First-principles data

ScTaO4 (Cmmm, orthorhombic); GGA-PBEsol; mean electronic dielectric constant ε∞: 5.354; n_avg (long-wavelength limit, mean over directions): 2.314
CaGa2TiO6 (R3, rhombohedral); r2SCAN+D3(BJ)-ATM; mean electronic dielectric constant ε∞: 4.500; n_avg (long-wavelength limit, mean over directions): 2.121; signed birefringence (nε − nω): -0.077
CaGa4O7 (C2/c, monoclinic); r²SCAN; mean electronic dielectric constant ε∞: 3.150; n_avg (long-wavelength limit, mean over directions): 1.775
MgCd2HgS4 (Pm, monoclinic), +2.4% axial strain in the [001] direction; GGA-PBEsol (remark: doubtful); mean electronic dielectric constant ε∞: 6.273; n_avg (long-wavelength limit, mean over directions): 2.505